Simulation summary

Formula & Symmetry & Functional & Remark & Magnetic moment per formula unit [μB] \\
\hline
La$_3$Ni$_{13}$B$_2$ & P6/mmm & r2SCAN meta-GGA & the magnetic order is undecided & 0.00 \\
Gd(OH)S & P6$_3$mc & r2SCAN+rVV10 & - & 0.00 \\